First-principles data

triclinic F₇O₅V₄ (P1) by HSE06 => calculated Eg 2.9 eV
monoclinic C₂I₄O₂Pt₂ (C2/c), pressure: 1 GPa by HSE06+D3(BJ) => calculated Eg 2.5 eV
rhombohedral AuGaSSe (R3m) by r²SCAN+D4 => calculated Eg 0.0 eV
tetragonal PtRh₂Sc₃ (P4/mmm), -3% biaxial strain parallel to (001) by v2-sregTM => calculated Eg 0.0 eV
Mg3RuIr2Sn3 (P-62m) by r²SCAN => calculated Eg 0.0 eV
hexagonal Au₃C₆Cs₂N₆Na (P6₃/mmc) by r²SCAN => calculated Eg 2.5 eV
cubic manganese hexafluorotitanate (Fm3̄m) by GW (G0W0 from r²SCAN) => calculated Eg 5.1 eV
monoclinic Bi₃O₂₈VY₁₂ (C2/m), non-spin-polarized by r²SCANh => calculated Eg 2.7 eV
MgPt8 (I4/mmm), (110) surface, 11.7 Å film by rev-vdW-DF2 => calculated Eg 0.0 eV
cubic strontium oxide (Pm3̄m) by HSE06 => calculated Eg 4.3 eV; vs measured: SrO (Fm-3m): band gap = 5.8 eV
WMo2Cr (F-43m), (110) surface, 8.7 Å film by LDA => calculated Eg 0.0 eV
tetragonal FeNiPt₆ (P4/mmm) by r²SCAN => calculated Eg 0.0 eV
LiTl4Np3Te8 (R-3m) by HSE06 => calculated Eg 0.0 eV
Cd2SnSSe2 (P3m1) by HSE03 => calculated Eg 1.3 eV
orthorhombic In₂PdPt (Cmcm) by r²SCAN => calculated Eg 0.0 eV
monoclinic Br₆In₂PbTl₂ (C2/m) by HSE06 => calculated Eg 2.5 eV